First-principles data

1. MgAl4Sb5 in I-4, #82, temperature: melting, phases: both: ab initio molecular dynamics (r2SCAN, at a learned potential's melting point) melting enthalpy ΔH_m from first-principles molecular dynamics 313 kJ/mol, solid-to-liquid volumetric change at the melting point -3.9 %, mass density of the liquid phase from first-principles molecular dynamics at the computed melting point 4.14 g/cm³, DFT-MD melt DOS(E_F) at the computed melting point 0.39 per eV and atom, AIMD crystal volume at the calculated melting temperature 30.97 Å³/atom
2. Hf2Zn3 in Cmcm, #63: ab initio molecular dynamics (r2SCAN, at a learned potential's melting point) melting enthalpy ΔH_m from first-principles molecular dynamics 87.0 kJ/mol, solid-to-liquid volumetric change at the melting point 3.8 %, AIMD crystal volume at the calculated melting temperature 18.00 Å³/atom, mass density of the liquid phase from first-principles molecular dynamics at the computed melting point 9.83 g/cm³, mean atomic D_liq at the calculated T_m (ab initio MD) 0.7 10⁻⁵ cm²/s, DFT-MD melt DOS(E_F) at the computed melting point 0.64 per eV and atom
3. LaAu3Al4 in P4/mmm, #123, temperature: melting, phases: both: ab initio molecular dynamics (r2SCAN, at a learned potential's melting point) melting enthalpy ΔH_m from first-principles molecular dynamics 193.6 kJ/mol, solid-to-liquid volumetric change at the melting point 3.2 %, mass density of the liquid phase from first-principles molecular dynamics at the computed melting point 8.06 g/cm³, DFT-MD melt DOS(E_F) at the computed melting point 0.42 per eV and atom, AIMD crystal volume at the calculated melting temperature 20.90 Å³/atom
4. LiTm3In4 in Im-3m, #229, temperature: melting, phases: both: ab initio molecular dynamics (r2SCAN, at a learned potential's melting point) melting enthalpy ΔH_m from first-principles molecular dynamics 136.0 kJ/mol, solid-to-liquid volumetric change at the melting point 5.6 %, mass density of the liquid phase from first-principles molecular dynamics at the computed melting point 7.42 g/cm³, DFT-MD melt DOS(E_F) at the computed melting point 0.63 per eV and atom, AIMD crystal volume at the calculated melting temperature 25.76 Å³/atom